formula; symmetry; theory; remark; result
Ba4OSn2; P21/m, monoclinic; r2SCAN+rVV10; -; magnetic moment 0.00 μB/formula unit
CsF6KPd2; Fm-3m, cubic; r²SCAN; -; magnetic moment 0.00 μB/formula unit
FeIr4Mn; P4/mmm, tetragonal; r²SCAN; -; magnetic moment 0.00 μB/formula unit
AlAs2Ti; Pnma, orthorhombic; r2SCAN+rVV10; -; net magnetic moment 0.00 μB per formula unit
K2IrF6; P-3m1; r²SCAN; other calculations of this phase find no net moment; net moment per formula unit 1.00 μB
Cs2GaO2; Ibam; r²SCAN; the magnetic order is undecided; total spin moment per formula unit 0.24 μB
Rb2PaSb2S6; C2/m; r2SCAN+rVV10; -; net moment 1.00 μB per formula unit
GaKTe2; I-42d, tetragonal; r2SCAN+rVV10; -; total magnetic moment 0.00 μB/formula unit
Fe2MgO6Si; P-1, triclinic; GGA-PBE; -; magnetic moment 0.00 μB/formula unit
GeO8Ti3; Immm, orthorhombic; HSE; -; net moment 0.00 μB per formula unit
B20Si3Ti13; P-6m2, hexagonal; GGA-PBEsol; -; magnetic moment 0.00 μB per formula unit
AgAlTe2; I-42d; r²SCAN; -; net moment per formula unit 0.00 μB
AgBa5O12V3; P63/m, hexagonal; r2SCAN+U; -; total spin moment 0.00 μB per formula unit
CoCr4Fe3Mn3Si5; R3m, rhombohedral; r²SCAN; "doubtful; another spin order may be lower"; total spin moment per formula unit 2.01 μB
Sb2SiY4; I-42d, tetragonal; r2SCAN+rVV10; -; magnetic moment 1.83 μB per formula unit
Cs2Te3; Pnma, orthorhombic; HSEsol; -; net magnetic moment 0.00 μB/formula unit
Li2Mo3S4; P1, triclinic; r2SCANh; -; total magnetic moment 0.00 μB/formula unit
CoFeNi2; P-3m1, trigonal; LDA; another spin order may be lower; net moment 5.28 μB/formula unit
Ir2SnTi; Fm-3m, cubic; r²SCAN; -; magnetic moment 1.99 μB per formula unit
K2Sb2SnTe6; P-31m, trigonal; r²SCAN; -; net moment 0.00 μB per formula unit
Se8SnTi4; P-3m1, trigonal; r2SCAN+rVV10; the magnetic order is undecided; net magnetic moment per formula unit 0.33 μB
AgF12K4Zn3; Im-3m, cubic; r²SCAN; -; magnetic moment per formula unit 0.00 μB
Y3Ag4Si4; Immm; r²SCAN; -; net moment 0.00 μB per formula unit
NaBi3S4; C2/m; optB86b-vdW; -; net magnetic moment per formula unit 0.00 μB